With DFT (r2SCAN), we obtain for RaRhAl4 in Cmcm a net magnetic moment of 0.00 μB per formula unit.
Calculations on Ir3Te8 in R-3 with r2SCAN+rVV10 yield a net magnetic moment of 0.00 μB per formula unit.